Simulation summary

- In₈As₇P (space group F-43m), P_{In}, reduced coordinates (0.13, 0.13, 0.13), position 16e: DD-RSH-CAM (remark: further charges may be stable) double donor level (2+/+) above Ev 0.57 eV, double donor level (2+/+) below Ec 0.01 eV, donor level (+/0) above Ev 0.58 eV, donor level (+/0) below Ec 0.00 eV
- ZrHf₃O₈ (space group P1), V_{Zr}: r2SCAN with HSE06 band edges triple acceptor level (2-/3-) above Ev 1.73 eV, triple acceptor level (2-/3-) below Ec 4.05 eV, transition level (3-/4-) above Ev 1.86 eV, transition level (3-/4-) below Ec 3.92 eV
- A-type La₂O₃, (Sr_{La} + Sr_{La}) complex: HSE06 (remark: the host may rearrange around Sr_La–Sr_La(0)) transition level (0/2-) above Ev 1.22 eV, transition level (0/2-) below Ec 4.08 eV
- Mg₃CaSiN₄ (space group I4₁/a), V_{Ca}: DD-RSH-CAM (remark: further charges may be stable) double acceptor level (-/2-) above Ev 1.41 eV, double acceptor level (-/2-) below Ec 2.94 eV
- Y₃LuO₆ (space group C2), V_{O}, Wyckoff position 4c at (0.14, 0.38, 0.26): DD-RSH-CAM double donor level (2+/+) above Ev 3.96 eV, double donor level (2+/+) below Ec 3.06 eV, donor level (+/0) above Ev 5.11 eV, donor level (+/0) below Ec 1.91 eV, acceptor level (0/-) above Ev 6.49 eV, acceptor level (0/-) below Ec 0.54 eV
- Sn₅BF₁₃ (space group P2₁/c), V_{F}, reduced coordinates (0.12, 0.02, 0.5), position 4e: r2SCAN+rVV10 with HSE06 band edges (remark: further charges may be stable) donor level (+/0) above Ev 3.03 eV, donor level (+/0) below Ec 1.89 eV, acceptor level (0/-) above Ev 3.06 eV, acceptor level (0/-) below Ec 1.86 eV
- chalcopyrite InAgS₂, Fe_{In}: r2SCAN with HSE06 band edges acceptor level (0/-) above Ev 1.39 eV, acceptor level (0/-) below Ec 0.08 eV
- CsLiHgTe2 (space group I-4m2), Cs vacancy: r2SCAN+rVV10 with HSE06 band edges acceptor level (0/-) above Ev 0.04 eV, acceptor level (0/-) below Ec 1.46 eV